First-principles data

r2SCAN+rVV10 gives cubic TlLiFr₂Cl₆ in Fm3̄m a mean Bader atomic volume of francium of 39.2 Å^3, a mean Bader atomic volume of lithium of 3.9 Å^3, a mean Bader atomic volume of thallium of 17.3 Å^3 and a mean Bader atomic volume of chlorine of 30.5 Å^3.

r2SCAN+rVV10 gives monoclinic PoAt₂Br₆ in C2/c a mean Bader atomic volume of polonium of 22.3 Å^3, a mean Bader atomic volume of astatine of 45.2 Å^3 and a mean Bader atomic volume of bromine of 38.8 Å^3.

r2SCAN+U+rVV10 gives triclinic V₂RbBr₈ in P1̄ a mean Bader atomic volume of rubidium of 29.6 Å^3, a mean Bader atomic volume of vanadium of 11.3 Å^3 and a mean Bader atomic volume of bromine of 40.5 Å^3.

r²SCAN gives tetragonal AlAgCa₄ in P4/mmm a mean Bader atomic volume of calcium of 20.0 Å^3, a mean Bader atomic volume of silver of 54.7 Å^3 and a mean Bader atomic volume of aluminum of 51.6 Å^3.

r²SCAN predicts that tetragonal Zn₂Tl₂KF₇ in I4/mmm has a mean Bader atomic volume of potassium of 17.5 Å^3, a mean Bader atomic volume of thallium of 27.7 Å^3, a mean Bader atomic volume of zinc of 8.3 Å^3 and a mean Bader atomic volume of fluorine of 13.4 Å^3.

r²SCAN predicts that rhombohedral GaRu₂MgSc₄ in R3̄m has a mean Bader atomic volume of scandium of 11.5 Å^3, a mean Bader atomic volume of magnesium of 6.9 Å^3, a mean Bader atomic volume of ruthenium of 34.0 Å^3 and a mean Bader atomic volume of gallium of 22.9 Å^3.

r²SCAN gives orthorhombic Al₃Ru₂La in Cmcm a mean Bader atomic volume of lanthanum of 23.2 Å^3, a mean Bader atomic volume of ruthenium of 28.8 Å^3 and a mean Bader atomic volume of aluminum of 10.2 Å^3.

r²SCAN predicts that orthorhombic TaCu₃Se₂S₂ in Cmm2 has a mean Bader atomic volume of copper of 14.6 Å^3, a mean Bader atomic volume of tantalum of 13.6 Å^3, a mean Bader atomic volume of selenium of 30.9 Å^3 and a mean Bader atomic volume of sulfur of 27.3 Å^3.

r2SCAN+rVV10 gives La3Y2Sb3 in P63/mcm a mean Bader atomic volume of lanthanum of 28.0 Å^3, a mean Bader atomic volume of yttrium of 19.3 Å^3 and a mean Bader atomic volume of antimony of 39.6 Å^3.

r2SCAN+rVV10 predicts that trigonal ScPbKCl₆ in P3̄1c has a mean Bader atomic volume of potassium of 21.6 Å^3, a mean Bader atomic volume of lead of 24.6 Å^3, a mean Bader atomic volume of scandium of 9.6 Å^3 and a mean Bader atomic volume of chlorine of 34.7 Å^3.

r2SCAN+rVV10 gives monoclinic KNF₅ in C2/m a mean Bader atomic volume of potassium of 18.7 Å^3, a mean Bader atomic volume of nitrogen of 9.6 Å^3 and a mean Bader atomic volume of fluorine of 15.0 Å^3.

r²SCAN gives SrAu in P21/m a mean Bader atomic volume of strontium of 21.1 Å^3 and a mean Bader atomic volume of gold of 37.7 Å^3.

r²SCAN predicts that orthorhombic Ga₂NiTb in Cmcm has a mean Bader atomic volume of terbium of 17.1 Å^3, a mean Bader atomic volume of nickel of 15.7 Å^3 and a mean Bader atomic volume of gallium of 17.9 Å^3.

r²SCAN gives La2Ru3RhSi4 in P-4m2 a mean Bader atomic volume of lanthanum of 20.4 Å^3, a mean Bader atomic volume of ruthenium of 19.3 Å^3, a mean Bader atomic volume of rhodium of 19.4 Å^3 and a mean Bader atomic volume of silicon of 15.0 Å^3.

r²SCAN predicts that ErPN2 in P21/m has a mean Bader atomic volume of erbium of 13.6 Å^3, a mean Bader atomic volume of phosphorus of 8.9 Å^3 and a mean Bader atomic volume of nitrogen of 17.0 Å^3.

r2SCAN+U predicts that hexagonal CoKP₃O₉ in P6̄c2 has a mean Bader atomic volume of potassium of 20.1 Å^3, a mean Bader atomic volume of cobalt of 9.2 Å^3, a mean Bader atomic volume of phosphorus of 2.9 Å^3 and a mean Bader atomic volume of oxygen of 16.2 Å^3.